Calculated properties

## (H3O)CdCl3 (space group Pnma)
r²SCAN and r²SCAN+rVV10 results
static dielectric constant κ: 7.3

## manganese disulfate (space group C2/m)
r²SCAN+U+rVV10 and HSE06 results
static dielectric constant κ: 7.0

## disodium molybdate (space group Fd3̄m)
revPBE results
static dielectric constant κ: 7.6
lab value: static permittivity 4.1 (ceramic, microwave, 13.394 GHz)

## PbTi₂O₆ (space group Pbcn)
r²SCANh results
static dielectric constant κ: 39.4